r2SCAN meta-GGA gives LaRu2Sb2 (space group P4/nmm, no. 129) a volume of 21.6 Å³ per atom.